Calculated properties

| Compound | Functional | Remark | Vibrational entropy at 300 K [k_B per atom] | Zero-point energy [meV/atom] |
|---|---|---|---|---|
| amorphous As30Ge24Te26Se20 | r2SCAN+rVV10 | a learned potential made the glass | 5.03 | 25.4 |
| amorphous Ge50Sb13Si7S30 | r2SCAN+rVV10 | a learned potential made the glass | 4.02 | 36.4 |
| Si$_{33}$C$_{11}$N$_{28}$H$_{28}$ glass (2.725 g/cc) | r2SCAN+rVV10 | a learned potential made the glass | 1.022 | 155 |
| Sn$_{8}$Ge$_{41}$As$_{20}$Te$_{31}$ glass | r2SCAN+rVV10 | a learned potential made the glass | 5.11 | 23.9 |